Calculated properties

BaSrZnTeO6 (F-43m); GGA-PBEsol; cell volume V (Z = 4) 517.0 Å³
KMg2Cd2As3 (P-4m2); GGA-PBEsol; volume of the unit cell (Z = 1) 201.1 Å³; volume per atom 25.14 Å³
trigonal Al2As3In2P (P3m1, No. 156); GGA-PBEsol; unit cell volume 198.1 Å³; number of formula units Z 1
WMoSi4 (P4/mmm); PET-OMat-S (machine-learned potential); volume of the unit cell (6 atoms) 81.78 Å³; volume per atom 13.63 Å³
tetragonal NiW2 (I4/mcm, No. 140); GGA-PBEsol; unit-cell volume 166.5 Å³; number of formula units Z 4
rhombohedral Sb2SrZr (R-3m, No. 166); PET-MAD-S 1.6 (machine-learned potential); volume of the unit cell (hexagonal axes) 363.3 Å³; number of formula units Z 3
cubic In2Se (Pn-3m, No. 224); GGA-PBEsol; unit cell volume 286.8 Å³; number of formula units Z 2
PbSb2O6-type SrSb2O6 (P-31m); r²SCAN; unit-cell volume 130.9 Å³; number of formula units Z 1; volume per atom 14.54 Å³
rhombohedral In3O6Y (R3, No. 146); r2SCAN+rVV10; cell volume (hexagonal axes, 30 atoms) 392.6 Å³
hexagonal CaPdTe (P63/mmc, No. 194); r²SCAN; unit cell volume (Z = 2) 144.6 Å³; volume per atom 24.10 Å³
hexagonal CSiZr2 (P63/mmc, No. 194); r²SCAN; conventional cell volume (8 atoms) 129.7 Å³
trigonal OPtTe (P3m1, No. 156); LDA; volume of the conventional unit cell 47.20 Å³; number of atoms in the cell 3
MoO3 (P63); LC-ωPBE; volume of the conventional unit cell 97.03 Å³; number of formula units Z 2
monoclinic Br6CdV2 (C2/m, No. 12); r2SCAN+D3(BJ) (remark: not the ground state); unit cell volume 482.0 Å³; number of formula units Z 2
tetragonal AlGeNa (P4/nmm, No. 129); r²SCAN; volume of the unit cell 125.9 Å³; number of atoms in the cell 6; volume per atom 20.99 Å³
rhombohedral BrCl3Sb4Sn8 (R-3m, No. 166); GGA-PBE; unit-cell volume (hexagonal axes) 1494 Å³; number of atoms in the cell 48; volume per atom 31.13 Å³
trigonal HfN6Ti2W3 (P3m1, No. 156); GGA-PBEsol; conventional cell volume (Z = 1) 120.4 Å³; volume per atom 10.03 Å³
tetragonal Ga2Pt (P4/n, No. 85); r²SCAN; volume of the conventional unit cell (Z = 10) 511.8 Å³
monoclinic CdHgS3SeZn2 (Pm, No. 6); GGA-PBEsol; unit cell volume 181.6 Å³; number of atoms in the cell 8; volume per atom 22.70 Å³
orthorhombic F8Ga2InRb (Pmmn, No. 59); r2SCAN+rVV10; unit cell volume (Z = 2) 346.1 Å³
orthorhombic Ga3O6Ti (Cmcm, No. 63); r2SCAN+U; cell volume V (80 atoms) 1003 Å³
monoclinic HfN8Zr7 (C2/m, No. 12); GGA-PBEsol; cell volume V 376.0 Å³; number of formula units Z 2
AlCrO3 (R32); r2SCAN+U; volume of the unit cell (hexagonal axes, 30 atoms) 273.3 Å³
monoclinic Cu2S2SeSnTeZn (Cm, No. 8); GGA-PBEsol; cell volume V 354.5 Å³; number of atoms in the cell 16
monoclinic Ag3S8V4 (Cm, No. 8); r²SCAN; unit cell volume 559.8 Å³; number of atoms in the cell 30
rhombohedral CdSe2Zn (R3m, No. 160); r²SCAN; unit-cell volume (hexagonal axes) 617.4 Å³; number of formula units Z 6
FeSi-type RuSi (P213, No. 198); AM05; volume of the conventional unit cell 102.9 Å³; number of atoms in the cell 8; volume per atom 12.87 Å³
orthorhombic Hf3Si8Ta (C222, No. 21); r²SCAN; unit cell volume 372.7 Å³; number of atoms in the cell 24
orthorhombic Cr2GaO6Rh (Pna21, No. 33); HSE06; volume of the unit cell 411.2 Å³; number of atoms in the cell 40
Re3Si4As3 (Im-3m); GGA-PBE; unit cell volume 666.4 Å³; number of atoms in the cell 40
orthorhombic Al2Ba3Ge2 (Immm, No. 71); HSE06; volume of the unit cell 449.0 Å³; number of formula units Z 2
orthorhombic AgSn3 (Cmmm, No. 65); GGA-PBEsol; unit cell volume (Z = 2) 191.0 Å³